When a (010)-oriented surface of Ba3SiI2 [No. 70] (slab thickness = 6.9 Å) is calculated with HSE06, the CBM depth below vacuum is 1.83 eV.

We ran SCAN on MoNi2Si2 [No. 139] (remark: doubtful: it includes the strain energy of another functional's geometry) and found that its E_f is -0.38 eV atom⁻¹.